Calculated properties

| compound | space group | method | ρλ along the worst axis [×10⁻¹⁶ Ω m²] |
|---|---|---|---|
| SrZn4Sn3 | P4/mmm | DFT-r2SCAN | 29.8 |